{"compound": "In4Se3S", "space_group": "P6_3mc", "method": "r2SCAN+rVV10 and r2SCAN", "average LO phonon energy [meV]": 28}
{"compound": "zinc titanium oxide (Zn2Ti3O8)", "space_group": "C2/m", "method": "r2SCAN", "average LO phonon energy [meV]": 70}
{"compound": "copper gallium aluminum sulfide (Cu2GaAlS4)", "space_group": "I-4", "method": "r2SCAN", "average LO phonon energy [meV]": 46}
{"compound": "Y4N2Te2S", "space_group": "C2/m", "method": "r2SCAN", "average LO phonon energy [meV]": 40}
{"compound": "cesium sodium sulfide (CsNaS)", "space_group": "P4/nmm", "method": "r2SCAN+rVV10 and r2SCAN", "average LO phonon energy [meV]": 26}
{"compound": "Na-Au-Bi compound Na2AuBi", "space_group": "Cmcm", "method": "r2SCAN+rVV10 and r2SCAN", "average LO phonon energy [meV]": 15}
{"compound": "LiBeAs", "space_group": "P4/nmm", "method": "r2SCAN", "average LO phonon energy [meV]": 46}
{"compound": "scandium gallium nitride (ScGa3N4)", "space_group": "Cm", "method": "r2SCAN", "average LO phonon energy [meV]": 89}
{"compound": "tin oxide (Sn2O3)", "space_group": "C2/m", "method": "r2SCAN+rVV10 and r2SCAN", "average LO phonon energy [meV]": 65}
{"compound": "pyrite-type GeN2", "space_group": "Pa-3", "method": "r2SCAN", "average LO phonon energy [meV]": 82}
{"compound": "Rh2O3", "space_group": "Pbcn", "method": "r2SCAN", "average LO phonon energy [meV]": 51}
{"compound": "cadmium zinc sulfide (CdZn3S4)", "space_group": "P-43m", "method": "r2SCAN", "average LO phonon energy [meV]": 40}
{"compound": "barium mercury sulfide (BaHgS2)", "space_group": "Pmc2_1", "method": "r2SCAN+rVV10 and r2SCAN", "average LO phonon energy [meV]": 24}
{"compound": "bismuth magnesium palladium oxide (Bi2MgPdO6)", "space_group": "P2_1/c", "method": "r2SCAN", "average LO phonon energy [meV]": 47}
{"compound": "LaAuO", "space_group": "P4/nmm", "method": "r2SCAN", "average LO phonon energy [meV]": 31}
{"compound": "CdSc2S4 thiospinel", "method": "r2SCAN", "average LO phonon energy [meV]": 42}
{"compound": "orthorhombic ZnGeN2", "space_group": "Pna2_1", "method": "r2SCAN", "average LO phonon energy [meV]": 84}
{"compound": "silver gallium tin selenide (AgGaSnSe4)", "space_group": "I-4", "method": "r2SCAN+rVV10 and r2SCAN", "average LO phonon energy [meV]": 23}
{"compound": "CaWON2", "space_group": "P1", "method": "r2SCAN", "average LO phonon energy [meV]": 69}
{"compound": "WMo3Se2S6", "space_group": "P3m1", "method": "r2SCAN+rVV10 and r2SCAN", "average LO phonon energy [meV]": 40}
{"compound": "BaYAgSe2S", "space_group": "Cmcm", "method": "r2SCAN+rVV10 and r2SCAN", "average LO phonon energy [meV]": 26}
{"compound": "Ti(TeO3)2", "space_group": "P2_1/c", "method": "r2SCAN", "average LO phonon energy [meV]": 59}
{"compound": "Cu2C5NH4SBr", "space_group": "Pc", "method": "r2SCAN", "average LO phonon energy [meV]": 18}
{"compound": "TiGeO4", "space_group": "Cmmm", "method": "r2SCAN", "average LO phonon energy [meV]": 83}